First-principles data

- NiMg2Sc (No. 63): r2SCAN 3d-projected electron count per Sc site in the occupied bands 2.1, scandium 3d band centre (filled states only, Fermi level at zero) -1.56 eV, 3d-projected electron count per Ni site in the occupied bands 9.0, nickel 3d band centre (filled states only, Fermi level at zero) -1.90 eV
- AlZn4Ni5 (No. 123): r2SCAN spectral reflectance R(λ) at 450 nm 40 %, spectral reflectance R(λ) at 550 nm 55 %, spectral reflectance R(λ) at 633 nm 62 %, spectral reflectance R(λ) at 650 nm 63 %
- V3MgO9 (No. 15): r2SCAN (remark: has imaginary modes; may be too low, without LO-TO splitting) phonon cut-off frequency ν_max 994 1/cm
- ordered Ga1.5Al0.5O3 (No. 8): r2SCAN formation energy -2.39 eV/atom
- AlIr3Y2 (No. 166): r2SCAN total DOS at the Fermi energy calculated with SOC 0.47 per eV per atom, E_coh with spin-orbit coupling 6.13 eV/atom
- IrAs3(110) [Im-3] on ZnTe(110) [F-43m]: r2SCAN+rVV10 work of separation (WoS) 1.02 J m⁻², smallest cross-interface atomic separation 2.55 Å, interface dipole -0.09 eV
- GaPt2CaGe (No. 129): r2SCAN V_zz(Ca) 1.22 ×10²¹ V/m², EFG asymmetry parameter η at the Ca site 0.00, absolute value of eQV_zz/h at the calcium nucleus 1.21 MHz, frequency of the uppermost Ca NQR line 0.259 MHz, V_zz(Ga) -5.91 ×10²¹ V/m², EFG asymmetry parameter η at the Ga site 0.00
- SnBiSbO6 (No. 149), Sn-site Al: r2SCAN with HSE06 band edges (remark: further charges may be stable) number of unpaired spins in charge state 0 1, number of unpaired spins in charge state -1 0.00
- NaAu2PSe4 (I222): r2SCAN+rVV10 shifted to the HSE06 gap theoretical onset energy in excess of the band gap E_g 0.71 eV, threshold energy for direct absorption of 10 per micrometer 3.03 eV, α_direct at λ = 589 nm 0.68 per μm, η_max of an ideal 0.5 μm thick solar cell (direct transitions only) 16.3 %
- kotoite-type Cd3B2O6, (001)-oriented surface, Cd termination above 2 O, from the bulk band edges: r2SCAN CBM depth below vacuum 3.13 eV
- ScMoSnN (P-3m1): PBEsol+DMFT largest long-lived d-shell local moment in the paramagnetic state 0.138 μ_B, largest unscreened (instantaneous) d-shell local moment 1.762 μ_B, m*/m_band 1.088
- PtGeSTe (No. 12): r2SCAN average DOS within approximately ±0.2 eV of the Fermi level 0.579 states/eV per atom
- Rh5GaAs (P4/mmm): PBEsol (remark: doubtful: two programs disagree under PBEsol) absorption index k at 589 nm 4.050, n at 193 nm 1.386
- ZrAgRbSe2S (No. 11): r2SCAN+rVV10 electron density-of-states effective mass 1.1 mₑ, effective density of states at the conduction band edge at room temperature 2.7e+19 per cm³, energy difference between the first and second conduction bands 0.18 eV, valence-band hole effective mass 0.78 mₑ, valence-band density-of-states effective mass 1.4 mₑ, VB effective density of states at room temperature 4.1e+19 per cm³
- LaPdIrO6 (P-31c): r2SCAN and HSE06 highest infrared-active longitudinal optical mode frequency 684 1/cm
- CuNb3 (No. 223): r2SCAN modulus of rigidity (G) 71 GPa, elastic modulus (E) 188 GPa